[r2SCAN] CuHPO3·2H2O [#19]: splitting between the top valence band and the next same-spin band = 0.06 eV
[r2SCAN] Bi3RuO7 [C2221]: splitting between the top valence band and the next same-spin band = 0.00 eV
[r2SCAN+U+rVV10] rubidium manganese tribromide [#185]: splitting between the top valence band and the next same-spin band = 0.00 eV
[r2SCAN] Lu3RuO7 [Amm2]: splitting between the top valence band and the next same-spin band = 0.00 eV
[r2SCAN+rVV10] CsCoRhSe3 [P21/m]: splitting between the top valence band and the next same-spin band = 0.12 eV
[r2SCAN] Cm(OH)2Cl [P21/m]: splitting between the top valence band and the next same-spin band = 0.06 eV
[r2SCAN+rVV10] PuCdTlCl6 [#163]: splitting between the top valence band and the next same-spin band = 0.00 eV, energy spacing ΔE between the α- and β-spin valence-band tops = 1.53 eV
[r2SCAN+rVV10] RbYCuBr6 [P1]: splitting between the top valence band and the next same-spin band = 0.10 eV
[r2SCAN+U] WFeMn2O6 [#1]: splitting between the top valence band and the next same-spin band = 0.54 eV
[r2SCAN+U] VCeF6 [#12]: splitting between the top valence band and the next same-spin band = 0.93 eV
[r2SCAN+U+rVV10] CoRbBr4 [#141]: splitting between the top valence band and the next same-spin band = 0.01 eV
[r2SCAN] Fe2CrSi [Fm-3m]: splitting between the top valence band and the next same-spin band = 0.28 eV